Calculated properties

According to PET-OMAD-S+D3(BJ) (machine-learned potential), AlGaP2 (space group P-4m2) has a unit cell volume (4 atoms) of 79.05 Å³. According to r2SCANh, CuPt-ordered GaAlAs2 has a unit cell volume (hexagonal axes) of 272.2 Å³, a number of formula units Z of 3 and a volume per atom of 22.68 Å³. At the r²SCAN level, PtZnSi (space group F-43m, cubic) shows a volume of the conventional unit cell (12 atoms) of 196.1 Å³ and a volume per atom of 16.34 Å³. At the r2SCAN+rVV10 level, TlPbCl3 (space group R3c) shows a unit cell volume (hexagonal axes) of 931.2 Å³, a number of formula units Z of 6 and a volume per atom of 31.04 Å³. At the r²SCAN level, TiNiGe4 (space group F222, orthorhombic) shows a unit cell volume of 377.1 Å³ and a number of atoms in the cell of 24. According to r2SCAN+U+rVV10, RbTl2WCl8 (space group P2/m, monoclinic) has a cell volume V (12 atoms) of 361.7 Å³ and a volume per atom of 30.14 Å³. According to r²SCAN, plutonium monoselenide (space group R-3m, rhombohedral) has a cell volume V (hexagonal axes, 6 atoms) of 153.2 Å³. At the PBEsol level, potassium sulphide (space group P4_2/mnm, tetragonal) shows a unit cell volume (Z = 2) of 238.6 Å³ and a volume per atom of 39.77 Å³. At the r2SCAN+rVV10 level, xenotime YPO4 (space group I41/amd) shows a volume of the conventional unit cell (24 atoms) of 284.6 Å³ and a volume per atom of 11.86 Å³. At the HSE06+D3 level, niobium(V) oxide (space group P-1, triclinic) (remark: doubtful: a label or description may not fit the structure that was computed) shows a volume of the conventional unit cell of 92.63 Å³ and a number of formula units Z of 1. According to PBEsol, WMnFeGa (space group P4_222, tetragonal) has a unit cell volume of 197.0 Å³ and a number of formula units Z of 4. At the rVV10 level, Ag2HfBr6 (space group P-31m) shows a volume of the unit cell (Z = 1) of 264.2 Å³. According to CHGNet 0.3.0 (machine-learned potential), perovskite yttrium chromite (remark: not the ground state) has a unit cell volume (20 atoms) of 229.5 Å³. According to LDA, Rb3K3OSe2 (space group Fmm2, orthorhombic) has a unit cell volume (36 atoms) of 1019 Å³. According to r²SCAN, SrPd2Si2 (space group P4/nmm, tetragonal) has a cell volume V of 185.3 Å³ and a number of atoms in the cell of 10. According to PBEsol, Mg2Hg4S2TeSe3 (space group P1, triclinic) has a unit cell volume of 330.7 Å³ and a number of atoms in the cell of 12. According to r²SCAN, wolframite-type indium tantalate has a unit cell volume of 145.1 Å³, a number of atoms in the cell of 12 and a volume per atom of 12.09 Å³. At the PBEsol level, InBAl2N4 (space group Pm, monoclinic) shows a cell volume V of 83.35 Å³ and a number of formula units Z of 1. At the PBEsol level, hexagonal Rb3Bi shows a cell volume (Z = 2) of 382.2 Å³. According to r2SCAN+rVV10, RbBiSnSe3 (space group R3m, rhombohedral) has a cell volume (hexagonal axes, Z = 3) of 546.5 Å³. At the PET-OMAD-S (machine-learned potential) level, SrLaRu2Pb2 (space group P4mm, tetragonal) shows a volume of the unit cell (Z = 1) of 155.4 Å³ and a volume per atom of 25.89 Å³. At the r²SCAN level, LaMg2GaO5 (space group C2/m) shows a cell volume of 856.8 Å³ and a number of formula units Z of 8. According to PBE, CoNiSi (space group P3m1, trigonal) has a volume of the conventional unit cell (6 atoms) of 65.47 Å³ and a volume per atom of 10.91 Å³. At the revPBE level, triclinic copper(II) tungstate (remark: it relaxed far from the starting structure) shows a cell volume V (12 atoms) of 158.5 Å³ and a volume per atom of 13.21 Å³. At the LDA level, ceria (CeO2) (space group Fm-3m) shows a cell volume of 154.5 Å³ and a number of formula units Z of 4. At the PET-OMAD-S (machine-learned potential) level, AgCu2Al3 (space group P2/m) shows a volume of the unit cell of 84.96 Å³ and a number of atoms in the cell of 6. According to r²SCAN, HfMo4C5 (space group R-3m, rhombohedral) has a conventional cell volume (hexagonal axes) of 319.5 Å³ and a number of formula units Z of 3. According to PBEsol, Si4Ge3C (space group P-43m, cubic) has a unit-cell volume of 143.4 Å³ and a number of atoms in the cell of 8. According to r²SCAN, GST-225 (space group Cm, monoclinic) has a unit-cell volume of 572.7 Å³, a number of atoms in the cell of 18 and a volume per atom of 31.82 Å³. At the AM05 level, TiAl2 (space group Cmmm) shows a unit cell volume of 186.7 Å³ and a number of formula units Z of 4. According to LDA, CoNi2B3 (space group C2/m, monoclinic) has a conventional cell volume (24 atoms) of 180.8 Å³. According to GFN1-xTB (tight binding), B8As3P5 (space group Cm, monoclinic) has a unit cell volume of 396.5 Å³ and a number of formula units Z of 2.